compound; space group; functional; remark; B/G; longitudinal wave velocity [km/s]; transverse wave speed cT [km/s]; vm [km/s]; Debye characteristic temperature [K]; glass limit of κ_lat [W/m-K]
Li4Si2H; Cmmm; r2SCAN meta-GGA; metallic, and in good metals electrons carry most of the heat; 1.00; 8.04; 5.27; 5.77; 731; 1.9
CaMgGa; Pmmn; r2SCAN meta-GGA; metallic, and in good metals electrons carry most of the heat; 1.61; 4.98; 2.90; 3.22; 330; 0.71
Zr3CoGa5; P-62m; r2SCAN meta-GGA; metallic, and in good metals electrons carry most of the heat; 1.53; 5.72; 3.38; 3.74; 437; 1.1
Sc6Al2N; Fm-3m; r2SCAN meta-GGA; metallic, and in good metals electrons carry most of the heat; 1.52; 6.95; 4.11; 4.56; 505; 1.2